First-principles data

| crystal | symmetry | case | experiment | theory | remark | result |
|---|---|---|---|---|---|---|
| Ca2CuAg3 | Fmmm | - | - | r2SCAN | - | electrons per atom (filled shells, Cu 3d) 9.9; band centre from the Fermi level (filled shells, Cu 3d) -2.57 eV; electrons per atom (filled shells, Ag 4d) 9.9; band centre from the Fermi level (filled shells, Ag 4d) -5.08 eV |
| FeCrO2Cl2 | Pmm2 | - | - | r²SCAN+U+rVV10 | - | electrons per atom (filled shells, Cl 3p) 5.4; band centre from the valence band top (filled shells, Cl 3p) -2.78 eV |
| ZrTi7N8 | Fm-3m | - | - | r2SCAN | - | plasma energy 7.2 eV; root mean square Fermi speed 0.69 ×10⁶ m/s; states of both spins at Fermi level 0.41 per eV per atom; electron phonon coupling lambda 0.81; transport electron phonon coupling 1.06; phonon energy below which half of the transport coupling lies 27 meV |
| NaCdSb | #62 | - | - | r²SCAN+rVV10 | - | electron density of states mass 0.30 m_e; effective density of conduction states at 300 K 4.2e+18 per cm³; distance to the next conduction band 0.13 eV; hole mass 0.48 m_e; hole density of states mass 0.78 m_e; effective density of valence states at 300 K 1.7e+19 per cm³ |
| La2N | R-3m | wavelength: 633, thickness: 10 | - | r2SCAN | - | least plasma energy over polarisations 2.32 eV; ratio of the second-greatest to the greatest of the three principal plasma energies 1; reflectance at 633 nm 59 %; plasmonic quality −ε1/ε2 at 633 nm 0.33; lightness L* 81; redness a* -8 |
| erniggliite (Tl2SnAs2S6) | - | - | - | HSE06 with spin-orbit coupling where it matters, at 300 K | - | density-of-states mass of the holes in HSE06 2.93 mₑ; density-of-states mass of the electrons in HSE06 0.37 mₑ |
| melt-quenched amorphous Si0.58B0.42O1.79 | - | - | - | r²SCAN+rVV10 | a learned potential made the glass; the cells have voids | electronic dielectric constant 2.17; static dielectric constant 3.67 |
| La3AgO6 | P2/m | electrons | - | HSE06 + SOC | - | Seebeck coefficient at 900 K (doping 1e+18 per cm³) -705 μV/K; Seebeck coefficient at 900 K (doping 1e+19 per cm³) -506 μV/K; Seebeck coefficient at 900 K (doping 1e+20 per cm³) -309 μV/K; Seebeck coefficient at 900 K (doping 1e+21 per cm³) -117 μV/K |
| rhombohedral lanthanum aluminate | #167 | H interstitial paired with a missing Al atom | - | HSE06 | a level of v_Al–H_i may be missing | binding energy (positive if they attract) (v_Al(-3) + H_i(+1) → v_Al–H_i(-2)) 2.22 eV |
| Sc2InN | R-3m | - | - | SevenNet-0 (machine-learned potential) | - | formation energy -1.25 eV/atom |
| A-type yttrium oxide | - | +0.8% equibiaxial strain in (0001) | unstrained Y2O3 (Ia-3): electronic permittivity = 3.64, refractive index = 1.92 (average index) | LDA | - | mean electronic relative permittivity 4.482; long-wavelength refractive index (mean over directions) 2.117; birefringence (extraordinary less ordinary index) -0.037 |
| Na4TiO4 (sodium orthotitanate) | #2 | n-type carriers | - | HSE06 + SOC | - | Seebeck coefficient at 300 K (doping 1e+18 per cm³) -428 μV/K; Seebeck coefficient at 300 K (doping 1e+19 per cm³) -235 μV/K; Seebeck coefficient at 300 K (doping 1e+20 per cm³) -81 μV/K |
| Mg2Ni5GeB2 | #127 | - | - | r2SCAN | - | plasma frequency 4.13 eV; rms Fermi velocity 3.79 ×10⁵ m/s; resistivity times mean free path 12.0 ×10⁻¹⁶ Ω m²; lowest plasma frequency 3.21 eV; highest plasma frequency 5.52 eV; resistivity times mean free path along best axis 7.72 ×10⁻¹⁶ Ω m² |
| Ru deposited on InGaP2(110) | - | - | - | r2SCAN | - | interface energy 0.864 J/m² |
| FrGd2CuS4 | #63 | - | - | r²SCAN+rVV10 | - | Neel temperature 9.9 K; mean field temperature 15 K; Curie Weiss temperature -18 K; magnon bandwidth 1.2 meV; fastest magnon speed 0.59 km/s; slowest magnon speed 0.42 km/s |
| Nb2Mn3Pt | #166 | - | - | r2SCAN | - | net magnetic moment 0.00 μB/atom |